DFT results

r2SCAN meta-GGA predicts that LaAuGe [P63mc] (-1.5% biaxial strain in the (0001) plane) has a strain energy of 5.123 meV/atom and a direction-averaged in-plane stress σip (positive for tension) of -2.348 GPa. PET-MAD-S 1.6 (machine-learned potential) predicts that zinc-blende BeTe (under biaxial strain of +2.4% in the (110) plane) has a strain energy of 10.02 meV/atom and a direction-averaged in-plane stress σip (positive for tension) of 2.851 GPa. PET-OMat-S (machine-learned potential) gives Co1 Ir1 Ru1 Ta1 [Pmmm, no. 47] (+1.6% axial strain in the [100] direction) a strain energy of 2.412 meV/atom and a uniaxial stress σ (positive in tension) of 3.498 GPa. GFN1-xTB (tight binding) gives W (under biaxial strain of +2% in the (111) plane) a strain energy of 22.30 meV/atom and a direction-averaged in-plane stress σip (positive for tension) of 9.728 GPa. PET-OMAD-S (machine-learned potential) predicts that Si1 Sn1 [P63mc, no. 186] (under biaxial strain of +2.25% in the (0001) plane) has a strain energy of 9.931 meV/atom and a direction-averaged in-plane stress σip (positive for tension) of 2.574 GPa. MACE-MPA-0+D3(BJ) (machine-learned potential) predicts that O3-NaRhO2 [R-3m] (+3% biaxial strain in the (0001) plane) has a strain energy of 16.35 meV/atom and a direction-averaged in-plane stress σip (positive for tension) of 7.777 GPa. SevenNet-0 (machine-learned potential) gives antifluorite Na2Se (under biaxial strain of +3% in the (001) plane) a strain energy of 6.833 meV/atom and a direction-averaged in-plane stress σip (positive for tension) of 1.318 GPa. PET-OMAD-S (machine-learned potential) gives β-Sn (under biaxial strain of +0.8% in the (001) plane) a strain energy of 1.096 meV/atom and a direction-averaged in-plane stress σip (positive for tension) of 0.805 GPa.